| crystal | symmetry | case | method | remark | ZPL position for electron capture by a center of charge 0 [eV] | E_rel (e⁻ capture at q = 0) [eV] | average vibrational quantum for electron capture by a centre of charge 0 [meV] | lower bound to the Huang-Rhys S factor for electron capture at a centre in charge state 0 | classical barrier for nonradiative electron capture in the 0 charge state [eV] |
|---|---|---|---|---|---|---|---|---|---|
| LiTiF₅ | C2/c | Ga-on-Ti substitution (Ga(Ti)) | r²SCAN with HSE06 band edges | further charges may be stable | 3.12 | 2.41 | 55 | 43.9 | 0.05 |
| Ba₂Bi₂O₅ | P2₁/c | Ni-on-Bi substitution (Ni(Bi)) | r²SCAN with HSE06 band edges | - | 1.59 | 1.04 | 48 | 21.7 | 0.07 |